Simulation summary

We ran HSE06+SOC on conduction electrons in K$_{6}$Si$_{2}$O$_{7}$ (P2$_{1}$/c, No. 14) and found that its thermoelectric power (TEP) at 600 K with doping of 1e+18 per cubic centimetre is -490 μV K⁻¹, its thermoelectric power (TEP) at 600 K with doping of 1e+19 per cubic centimetre is -294 μV K⁻¹ and its thermoelectric power (TEP) at 600 K with doping of 1e+20 per cubic centimetre is -120 μV K⁻¹.